Computed values

| Compound | Symmetry | Functional | Optical reflectivity at a wavelength of 589 nm [%] | Refractive index n (λ = 589 nm) | k (589 nm) | Refractive index n (λ = 193 nm) | k (193 nm) |
|---|---|---|---|---|---|---|---|
| BaYCuNiO<sub>5</sub> | #99 | r2SCAN-L | 43.24 | 1.243 | 1.931 | 2.037 | 0.617 |
| GeO6Si2Zn | No. 156 | PBEsol | 15.38 | 2.276 | 0.162 | 1.967 | 0.910 |
| Mg<sub>4</sub>Pt<sub>2</sub>GaPb | #187 | mBEEF | 56.34 | 3.111 | 3.406 | 1.294 | 1.978 |